ScB3N4 in #215, P-42m order
functional: RPA@r2SCAN
remark: doubtful: a label or description may not fit the structure that was computed
total energy with respect to the P-43m-ordered phase: -0.084 meV atom⁻¹